Rb₆AtCl₅ (#12) by r2SCAN+rVV10 => V_zz at the At nucleus -2.13 ×10²¹ V/m², astatine electric field gradient (EFG) asymmetry parameter 0.13
SrPdPtIn₅ (#44) by DFT-r2SCAN => V_zz at the Sr nucleus 6.11 ×10²¹ V/m², strontium electric field gradient (EFG) asymmetry parameter 0.22, size of the Sr NMR quadrupolar coupling C_Q 45.1 MHz, highest Sr NQR frequency 7.48 MHz, V_zz at the Pd nucleus 1.63 ×10²¹ V/m², palladium electric field gradient (EFG) asymmetry parameter 0.49
SnTaS₂ (#194) by DFT-r2SCAN => V_zz at the Sn nucleus 16.4 ×10²¹ V/m², tin electric field gradient (EFG) asymmetry parameter 0.00, V_zz at the Ta nucleus -9.93 ×10²¹ V/m², tantalum electric field gradient (EFG) asymmetry parameter 0.00, size of the Ta NMR quadrupolar coupling C_Q 761 MHz, highest Ta NQR frequency 163 MHz
FeRhPt3 (Cmcm) by DFT-r2SCAN => V_zz at the Fe nucleus -0.79 ×10²¹ V/m², iron electric field gradient (EFG) asymmetry parameter 0.67, V_zz at the Rh nucleus -2.87 ×10²¹ V/m², rhodium electric field gradient (EFG) asymmetry parameter 0.46
Ta₆Co₁₆Si₇ (#225) by DFT-r2SCAN => V_zz at the Ta nucleus 11.2 ×10²¹ V/m², tantalum electric field gradient (EFG) asymmetry parameter 0.00, size of the Ta NMR quadrupolar coupling C_Q 857 MHz, highest Ta NQR frequency 184 MHz
YScMg2 (P4/mmm) by DFT-r2SCAN => V_zz at the Y nucleus -0.83 ×10²¹ V/m², yttrium electric field gradient (EFG) asymmetry parameter 0.00, V_zz at the Sc nucleus 0.60 ×10²¹ V/m², scandium electric field gradient (EFG) asymmetry parameter 0.00, size of the Sc NMR quadrupolar coupling C_Q 3.21 MHz, highest Sc NQR frequency 0.687 MHz
CsPb₂MnCl₈ (#2) by r2SCAN+U+rVV10 => V_zz at the Mn nucleus -2.63 ×10²¹ V/m², manganese electric field gradient (EFG) asymmetry parameter 0.17, size of the Mn NMR quadrupolar coupling C_Q 21.0 MHz, highest Mn NQR frequency 6.26 MHz
Sc₃Ru₃GeSi₂ (#189) by DFT-r2SCAN => V_zz at the Sc nucleus -1.22 ×10²¹ V/m², scandium electric field gradient (EFG) asymmetry parameter 0.77, size of the Sc NMR quadrupolar coupling C_Q 6.50 MHz, highest Sc NQR frequency 1.30 MHz, V_zz at the Ru nucleus 9.34 ×10²¹ V/m², ruthenium electric field gradient (EFG) asymmetry parameter 0.43
Ba5SrAs4 (Immm) by r2SCAN+rVV10 => V_zz at the Sr nucleus 10.6 ×10²¹ V/m², strontium electric field gradient (EFG) asymmetry parameter 0.15, size of the Sr NMR quadrupolar coupling C_Q 78.3 MHz, highest Sr NQR frequency 13.0 MHz
MnPdPt₂ (#123) by DFT-r2SCAN => V_zz at the Mn nucleus -0.62 ×10²¹ V/m², manganese electric field gradient (EFG) asymmetry parameter 0.00, size of the Mn NMR quadrupolar coupling C_Q 4.91 MHz, highest Mn NQR frequency 1.47 MHz, palladium electric field gradient (EFG) asymmetry parameter 0.00
Sr2NiSn2 (C2/m) by DFT-r2SCAN => V_zz at the Ni nucleus 1.01 ×10²¹ V/m², nickel electric field gradient (EFG) asymmetry parameter 0.34, size of the Ni NMR quadrupolar coupling C_Q 3.96 MHz, highest Ni NQR frequency 2.02 MHz
MgZrPt₆ (#123) by DFT-r2SCAN => V_zz at the Mg nucleus 0.13 ×10²¹ V/m², magnesium electric field gradient (EFG) asymmetry parameter 0.00, size of the Mg NMR quadrupolar coupling C_Q 0.612 MHz, highest Mg NQR frequency 0.183 MHz, V_zz at the Zr nucleus -0.58 ×10²¹ V/m², zirconium electric field gradient (EFG) asymmetry parameter 0.00